First-principles data

Hg2MgSTe2 (I-4m2) by DFT (LDA) → cell volume 358.3 Å³, number of formula units Z 2
TaNbCl2F6 (C2) by r2SCAN+rVV10 → unit cell volume 334.0 Å³, number of atoms in the cell 20
PrFe$_{4}$B$_{4}$ (praseodymium iron boride) (P4$_{2}$/n, #86) by DFT-r2SCAN → cell volume (18 atoms) 197.3 Å³, volume per atom 10.96 Å³
AuO2 (Cmcm) by DFT (LDA) (remark: doubtful: it relaxed to a cell whose proportions differ from the given one's by over 8%) → unit cell volume 138.7 Å³, number of formula units Z 4
Lu$_{2}$UO$_{6}$ (lutetium uranium oxide) (P321, #150) by DFT-r2SCAN → cell volume (Z = 3) 381.2 Å³
intermetallic SrScNi$_{10}$ (Pmmm, #47) by DFT-r2SCAN → unit-cell volume 159.8 Å³, number of formula units Z 1
Zn7Al2Sn2GeTe8 (P-4m2) by r2SCAN+rVV10 → unit cell volume (20 atoms) 577.2 Å³
PbSn4Te5 (I4/mmm) by r2SCAN+rVV10 → unit cell volume 644.6 Å³, number of atoms in the cell 20
Ge (Cmcm) by Tersoff (force field) → unit cell volume (24 atoms) 600.9 Å³, volume per atom 25.04 Å³
TiNbTe3 (Cm) by r2SCAN+D4 → volume of the conventional unit cell (Z = 4) 515.6 Å³
MgBe$_{2}$Se$_{3}$ (magnesium beryllium selenide) (Cc, #9) by r2SCAN+rVV10 → conventional cell volume (Z = 4) 474.7 Å³
Al1 I2 P2 Sb1 (P2/m, #10) by DFT-PBEsol → unit-cell volume 155.8 Å³, number of atoms in the cell 6